formula	symmetry	system	theory	DOS within ~0.2 eV of E_F [states/eV per atom]
AsSc2Se	P63/mmc	keeping the Sc2AsTe lattice	LDA	0.580
Al4N2AsSb	P3m1	-	WC	0.274